First-principles data

We ran PBE+D3(BJ) on Te2W in No. 31 and found that its cell volume is 297.3 Å³ and its number of formula units Z is 4.

We ran r2SCAN+rVV10 on BaSrMg2Zn2P4 in P21/m and found that its unit cell volume is 449.4 Å³, its number of atoms in the cell is 20 and its volume per atom is 22.47 Å³.

When BaRh12Si6 in No. 166 is calculated with r2SCAN, the unit cell volume (hexagonal axes, 57 atoms) is 876.7 Å³.

We ran r2SCAN on Co6ZnCd2Si3 in Cmmm and found that its volume of the unit cell (24 atoms) is 284.9 Å³.

When Ag4Ba2GaIn3 in No. 115 is calculated with PET-OMat-S (machine-learned potential) (remark: doubtful: it relaxed to a cell whose proportions differ from the given one's by over 8%), the cell volume is 272.7 Å³ and the number of atoms in the cell is 10.

When BaO3Si in No. 19 is calculated with r2SCAN, the volume of the conventional unit cell (Z = 4) is 321.6 Å³ and the volume per atom is 16.08 Å³.

When NiPdPt6Si8 in No. 6 is calculated with PBE, the volume of the conventional unit cell is 239.2 Å³ and the number of atoms in the cell is 16.

We ran optB88-vdW on zircon-type O4ScV and found that its cell volume V is 286.5 Å³ and its number of atoms in the cell is 24.

We ran MACE-MPA-0+D3(BJ) (machine-learned potential) on orthorhombic tridymite (O2Si) in No. 20 and found that its cell volume is 354.5 Å³, its number of formula units Z is 8 and its volume per atom is 14.77 Å³.

We ran SevenNet-0 (machine-learned potential) on CaO6PbTi2 in No. 123 and found that its unit cell volume (Z = 1) is 121.2 Å³.

When Cu3Ni in No. 187 is calculated with EAM (force field), the unit cell volume (Z = 1) is 46.91 Å³.

We ran r2SCAN+U on Mn2O9Zn7 in No. 8 and found that its unit-cell volume (Z = 2) is 436.7 Å³.